Calculated properties

DFT (r2SCAN) gives TiNi2Ga5 (I4/mmm) a zz component of the Ti electric-field-gradient tensor in its principal axis system of -0.96 ×10²¹ V/m², an asymmetry parameter of the electric field gradient at Ti of 0.00, a modulus of the titanium nuclear quadrupole coupling e²Qq/h of 5.74 MHz, a highest pure quadrupole resonance frequency of titanium of 1.23 MHz, a zz component of the Ni electric-field-gradient tensor in its principal axis system of 0.57 ×10²¹ V/m² and an asymmetry parameter of the electric field gradient at Ni of 0.00.

DFT (r2SCAN) gives YNi6Ga4 (P-6m2) a zz component of the Y electric-field-gradient tensor in its principal axis system of -4.21 ×10²¹ V/m² and an asymmetry parameter of the electric field gradient at Y of 0.00.

DFT (r2SCAN) predicts that CrFe11Si4 (R-3m) has a zz component of the Cr electric-field-gradient tensor in its principal axis system of 1.32 ×10²¹ V/m², an asymmetry parameter of the electric field gradient at Cr of 0.00, a modulus of the chromium nuclear quadrupole coupling e²Qq/h of 4.79 MHz and a highest pure quadrupole resonance frequency of chromium of 2.39 MHz.

DFT (r2SCAN) gives Pd8SnTe2 (Cm) a zz component of the Sn electric-field-gradient tensor in its principal axis system of 8.60 ×10²¹ V/m², an asymmetry parameter of the electric field gradient at Sn of 0.89, a zz component of the Te electric-field-gradient tensor in its principal axis system of 4.04 ×10²¹ V/m² and an asymmetry parameter of the electric field gradient at Te of 0.71.